Pd4In3Al in P4/mmm by DFT-r2SCAN -> conventional cell volume 133.1 Å³, number of formula units Z 1
lanthanum fluoride LaF in P4/nmm by DFT-r2SCAN -> conventional cell volume (4 atoms) 98.88 Å³
chromium silicide CrSi in P213 by PET-OMAD-S (machine-learned potential) -> conventional cell volume 93.91 Å³, number of atoms in the cell 8, volume per atom 11.74 Å³
Hf3Si4C7 in R3m by SevenNet-0 (machine-learned potential) -> conventional cell volume (hexagonal axes) 530.4 Å³, number of atoms in the cell 42
Ti4Pd3PtGe4 in P-43m by rev-vdW-DF2 -> conventional cell volume 211.9 Å³, number of formula units Z 1
MgSr2Al7 in P-4m2 by r2SCAN+D3(BJ)-ATM -> conventional cell volume 225.1 Å³, number of atoms in the cell 10
C12H16O6 in P-1 by r2SCAN+rVV10 -> conventional cell volume 593.6 Å³, number of atoms in the cell 68, volume per atom 8.730 Å³
CaN2F2 in C2/m by r2SCAN+rVV10 -> conventional cell volume (Z = 2) 166.5 Å³
LaRu4Ir4Ga8 intermetallic in I4/mmm by DFT-r2SCAN -> conventional cell volume (34 atoms) 518.5 Å³, volume per atom 15.25 Å³
Fe2Co3Ni3 in Pmmm by CHGNet 0.3.0 (machine-learned potential) -> conventional cell volume (Z = 1) 87.69 Å³
bismuth indium telluride BiInTe2 in R3m by r2SCAN+rVV10 -> conventional cell volume (hexagonal axes) 410.2 Å³, number of atoms in the cell 12, volume per atom 34.18 Å³
Ca15Ge8SiO32 in P1 by DFT-r2SCAN -> conventional cell volume 805.8 Å³, number of formula units Z 1, volume per atom 14.39 Å³
Ca4PBiO in I4mm by mBEEF -> conventional cell volume 349.9 Å³, number of formula units Z 2
gamma-InSe by CHGNet 0.3.0+D3(BJ) (machine-learned potential) -> conventional cell volume (hexagonal axes) 349.2 Å³, number of formula units Z 6
Fe11Ti5O24 in P1 by r2SCAN+U -> conventional cell volume (40 atoms) 416.4 Å³
Sr2NiPt3Si4 in P-4m2 by DFT-HSE06 -> conventional cell volume (Z = 1) 177.9 Å³
KBiSSe in Cm by DFT-PBEsol -> conventional cell volume 900.8 Å³, number of atoms in the cell 32, volume per atom 28.15 Å³
SrCaSn intermetallic in Pnma by DFT-r2SCAN -> conventional cell volume (12 atoms) 420.0 Å³
MgHfZr6 in P4/mmm by DFT-r2SCAN -> conventional cell volume (Z = 1) 183.1 Å³
thallium iridium chromium oxide TlIrCrO6 in P312 by SevenNet-0 (machine-learned potential) -> conventional cell volume (9 atoms) 111.9 Å³
TiRu4Ga3 intermetallic in I4/mmm by DFT-r2SCAN -> conventional cell volume (Z = 2) 218.7 Å³
Ba2InTaO6 in Fm-3m by SevenNet-0 (machine-learned potential) -> conventional cell volume 592.7 Å³, number of atoms in the cell 40
SiC7 in P-43m by GFN1-xTB (tight binding) -> conventional cell volume (Z = 1) 55.69 Å³
scandium germanide Sc5Ge3 in P63/mcm by DFT-PBE -> conventional cell volume 324.6 Å³, number of formula units Z 2
CaCO3 in Pnma by DFT-r2SCAN -> conventional cell volume 249.8 Å³, number of formula units Z 4
ZrMn2 Laves phase by DFT-PBEsol -> conventional cell volume 165.5 Å³, number of atoms in the cell 12
TaAl4 intermetallic in R-3m by MACE-MPA-0 (machine-learned potential) -> conventional cell volume (hexagonal axes, Z = 3) 250.1 Å³
Ag2PSe3 in P-1 by r2SCAN+D4 -> conventional cell volume 279.5 Å³, number of atoms in the cell 12
magnesium yttrium selenide MgY2Se4 in I-4 by DFT-HSE06 -> conventional cell volume 469.8 Å³, number of atoms in the cell 14
scandium plutonium bromide ScPuBr4 in P-1 by r2SCAN+rVV10 -> conventional cell volume 358.4 Å³, number of formula units Z 2
Rb2NiH4 in I4/mmm by PET-OMat-S (machine-learned potential) -> conventional cell volume 281.9 Å³, number of atoms in the cell 14
MoOs3 intermetallic in Pmmn by r2SCAN+SOC -> conventional cell volume 115.1 Å³, number of formula units Z 2, volume per atom 14.39 Å³